Computed values

Ga7N2P4As (space group R3m) was studied in PBEsol, where its unit cell volume (hexagonal axes, Z = 3) equals 750.6 Å³ and its volume per atom equals 17.87 Å³.